Computed values

When beta-MnNi is calculated with MACE-MPA-0 (machine-learned potential), the unit cell volume is 25.26 Å³ and the number of formula units Z is 1.
When ZrCuAs (zirconium copper arsenide) (space group P6<sub>3</sub>/mmc) is calculated with DFT-r2SCAN, the unit cell volume is 98.76 Å³, the number of atoms in the cell is 6 and the volume per atom is 16.46 Å³.
When Y<sub>4</sub>IrCuZn<sub>2</sub> intermetallic (space group R-3m) is calculated with PET-MAD-S 1.6 (machine-learned potential), the unit cell volume (hexagonal axes) is 510.7 Å³, the number of atoms in the cell is 24 and the volume per atom is 21.28 Å³.
When Ga<sub>2</sub>GeS<sub>4</sub> (space group C2/m) is calculated with DFT-r2SCAN, the unit cell volume (Z = 2) is 278.5 Å³ and the volume per atom is 19.89 Å³.
We ran DFT-PBEsol on rhodium dioxide (RhO<sub>2</sub>) (space group I4<sub>1</sub>/amd) and found that its unit cell volume (Z = 4) is 141.3 Å³ and its volume per atom is 11.78 Å³.
We ran DFT-r2SCAN on Ta<sub>6</sub>ZrB<sub>4</sub>C<sub>5</sub> (space group P-6m2) and found that its unit cell volume (16 atoms) is 169.9 Å³.
We ran DFT-PBEsol on Mg<sub>4</sub>LaZn intermetallic (space group Pmma) and found that its unit cell volume is 283.7 Å³, its number of formula units Z is 2 and its volume per atom is 23.64 Å³.
We ran r²SCAN-L on V<sub>2</sub>TiSi<sub>2</sub>C<sub>5</sub> (space group P3m1) and found that its unit cell volume is 113.2 Å³ and its number of atoms in the cell is 10.
We ran PBE+D3(BJ) on GaCuF<sub>2</sub>Cl<sub>2</sub> (space group P4mm) and found that its unit cell volume (Z = 1) is 95.82 Å³.
We ran DFT-r2SCAN on BiAlO<sub>3</sub> (bismuth aluminum oxide) (space group R3m) and found that its unit cell volume (hexagonal axes, Z = 3) is 167.7 Å³.
When Zr5ScVTe2 (space group Amm2) is calculated with DFT (LDA), the unit cell volume (18 atoms) is 368.3 Å³.
We ran DFT-PBEsol on Cu<sub>3</sub>Sn intermetallic (space group Pm-3m) and found that its unit cell volume is 55.25 Å³ and its number of formula units Z is 1.
We ran r²SCAN+U on Y<sub>7</sub>Cu<sub>16</sub>WO<sub>32</sub> (yttrium copper tungsten oxide) (space group P1) and found that its unit cell volume is 600.3 Å³ and its number of formula units Z is 1.
We ran DFT-r2SCAN on Pb4CdSTe4 (space group R-3m) and found that its unit cell volume (hexagonal axes, 30 atoms) is 950.4 Å³.
We ran DFT-PBEsol on Pd9Ni2Au (space group P4/mmm) and found that its unit cell volume is 169.6 Å³ and its number of formula units Z is 1.
When Al<sub>7</sub>LiO<sub>2</sub>N<sub>6</sub> (space group P-3m1) is calculated with DFT-r2SCAN, the unit cell volume (Z = 1) is 160.5 Å³.